Simulation summary

1. Hg2Zn4SSe5 (Cm): DFT (PBEsol) calculated energy gap 0.3 eV
2. trigonal Ti4Al2CN (P-3m1, trigonal), (10-11) surface plane, Ti-terminated, with C beneath and, on the other side, Al-terminated, with Ti and N beneath: r2SCAN meta-GGA average surface formation energy 2.16 J m⁻², mean surface stress (f_xx + f_yy)/2 (tension positive) 1.5 N/m
3. trigonal ScMgB (P-3m1, trigonal): r2SCAN meta-GGA spectral width of the indefinite-permittivity range 0.00 eV, average interband ε₂ between 800 and 2500 nm 43
4. Na3Sr2EuBiP2 (Amm2): r²SCAN+rVV10 effective mass of electrons 0.23 mₑ
5. orthorhombic VNiPt (Pmmm, orthorhombic): r2SCAN meta-GGA lightness in the CIE L*a*b* color space 84, redness (a*) 0.00, CIELAB yellow-blue coordinate b* -2, CIE 1976 a,b chroma 2
6. tetragonal CaMnF4 (P4/nbm, tetragonal): r²SCAN+U effective mass of electrons 0.56 mₑ
7. cubic VMnCo2 (Fm-3m, cubic): r²SCAN + SOC total spin magnetisation (μ₀M_spin) 1.45 T
8. a-ZrO2 with an Ir3Ti overlayer: r²SCAN with HSE06 band edges (remark: a learned potential made the glass; doubtful) Φ_Bp 3.292 eV